DFT results

* Imm2 Cu2SnTe3(010) on Fm-3m Pb(110): r2SCAN+rVV10 interface separation energy 0.45 J m⁻², shortest nearest-neighbour distance across the interface 2.78 Å, contact potential difference Φ(Cu2SnTe3) − Φ(Pb) 0.67 eV
* BaYb6Si7O24 in P2_1/m: r2SCAN meta-GGA total magnetic moment per atom 0.05 μB per atom
* NiAs-type TiS: rSCAN DOS near EF (about ±0.4 eV) 0.619 states/eV per atom
* Sr3LaCu2O8 in Amm2: r2SCAN meta-GGA total magnetic moment per atom 0.00 μB per atom
* Pr3Mn4Sn4 in Immm: r2SCAN meta-GGA second-order elastic constant C44 35.5 GPa, second-order elastic constant C55 47.9 GPa, second-order elastic constant C66 62.2 GPa
* 1L-ZrNCl contacted by Sb(0001): r2SCAN+rVV10 with HSE06 band edges (remark: this method failed a lab check: a barrier's change between two contacts, against spectra) electron Schottky barrier 0.227 eV, hole Schottky barrier 2.655 eV
* Cs2LaYSe4 in P2/m: r2SCAN+rVV10 La-site Vzz 5.03 ×10²¹ V/m², EFG asymmetry parameter η at the La site 0.38, magnitude of the La quadrupole coupling constant 25.0 MHz, La NQR frequency ν_NQR (highest line) 5.29 MHz, Y-site Vzz 1.85 ×10²¹ V/m², EFG asymmetry parameter η at the Y site 0.04
* LaRh2B2O in I4/mmm: HSE06 hybrid DFT DOS near EF (about ±0.2 eV) 0.279 states/eV per atom